First-principles data

KAgBi2S4 (space group Cmc21) was studied in r2SCAN+D3, where its total magnetic moment equals 0.00 μB/formula unit.

Within HSE06, NiGeO$_{3}$ (space group R$\bar{3}$) is found to have a net magnetic moment of 0.00 μB per formula unit.

Ti$_{3}$O$_{4}$ (space group P2$_{1}$/c) was studied in r2SCAN+U, where its magnetic moment per formula unit equals 0.00 μB.

CrMg$_{2}$O$_{4}$ (space group Fd$\bar{3}$m) was studied in PBE, where its magnetic moment equals 0.00 μB/formula unit.

RhVCa$_{3}$O$_{6}$ (space group R$\bar{3}$c) was studied in PBE+U, where its total magnetic moment per formula unit equals 0.00 μB.

Within r2SCAN+rVV10, BiGa$_{2}$Sb (space group I$\bar{4}$2d) is found to have a net moment of 0.00 μB/formula unit.

Within r2SCAN, Re$_{2}$Gd$_{2}$B$_{2}$C (space group C2/m) (remark: the magnetic order is undecided) is found to have a net moment per formula unit of 0.00 μB.

Mn4W2O9 (space group Cc) was studied in r2SCAN+U, where its magnetic moment equals 8.00 μB/formula unit.

Nb$_{3}$Si$_{2}$Se$_{4}$S$_{2}$F$_{6}$ (space group P3) was studied in optB86b-vdW, where its magnetic moment equals 0.00 μB/formula unit.

Within HSE06+D3, InAsO$_{3}$ (space group R$\bar{3}$) is found to have a total spin moment of 0.00 μB/formula unit.

Within PBEsol, CrKCs$_{2}$F$_{6}$ (space group Fm$\bar{3}$m) is found to have a magnetic moment per formula unit of 3.0 μB.

Within r2SCAN, InAg$_{3}$ (space group Fm$\bar{3}$m) is found to have a total magnetic moment of 0.00 μB/formula unit.

OsNiTi (space group P6$_{3}$/mmc) was studied in r2SCAN, where its magnetic moment equals 0.00 μB/formula unit.

Within r2SCAN, K4Ni2VO6 (space group C2/m) (remark: another spin order may be lower) is found to have a total magnetic moment of 1.00 μB per formula unit.

BeOs$_{3}$LaB (space group P6$_{3}$/mmc) was studied in r2SCAN, where its magnetic moment equals 0.00 μB per formula unit.

Within r2SCAN, PdK$_{2}$I$_{2}$Br$_{4}$ (space group Cm) is found to have a total spin moment of 0.00 μB/formula unit.

SrOs3Ir3As4 (space group P-6m2) was studied in PBE, where its total magnetic moment equals 0.00 μB/formula unit.

MoFeSr$_{3}$O$_{7}$ (space group I4mm) was studied in PBE (remark: doubtful; other calculations of this phase find no net moment), where its magnetic moment equals 3.24 μB/formula unit.

Within r2SCAN+rVV10, La5SbTe5 (space group C2/m) is found to have a magnetic moment of 0.00 μB per formula unit.

Sr4HgAl6O14 (space group I-42m) was studied in r2SCAN, where its magnetic moment equals 0.00 μB/formula unit.

Within SCAN+rVV10, MnCr2Se4 (space group P-1) is found to have a magnetic moment of 0.00 μB/formula unit.

Within r2SCAN, NpAuPb$_{2}$O$_{8}$ (space group C2/m) is found to have a total spin moment of 1.10 μB/formula unit.

Within r2SCAN+rVV10, ZnLi$_{2}$Se$_{2}$ (space group P3m1) is found to have a magnetic moment per formula unit of 0.00 μB.

VSe (space group P6$_{3}$/mmc) was studied in SCAN (remark: not the ground state), where its magnetic moment per formula unit equals 2.84 μB.

Within r2SCAN+D3, spinel Fe$_{2}$ZnO$_{4}$ (space group Fd$\bar{3}$m) (remark: in its own antiferromagnetic order) is found to have a magnetic moment of 0.00 μB per formula unit.

Within PBEsol, LaYFe2O6 (space group P-3m1) (remark: not the ground state) is found to have a net moment of 8.12 μB per formula unit.

Within r2SCAN, SrCaO$_{4}$ (space group C2) is found to have a magnetic moment per formula unit of 0.00 μB.

TaFe2 (space group P63/mmc) was studied in r2SCAN, where its net magnetic moment per formula unit equals 4.08 μB.

Within PBEsol, AcBC$_{2}$N$_{2}$ (space group P2$_{1}$/m) is found to have a net magnetic moment of 0.00 μB per formula unit.

Within LDA, ZnNiBaBr$_{6}$ (space group P312) (remark: another spin order may be lower) is found to have a total spin moment per formula unit of 2.00 μB.

Within r2SCAN, W$_{8}$Ti (space group I4/mmm) is found to have a magnetic moment per formula unit of 0.00 μB.

Within r2SCAN, TiZrC$_{2}$ (space group R$\bar{3}$m) is found to have a magnetic moment of 0.00 μB/formula unit.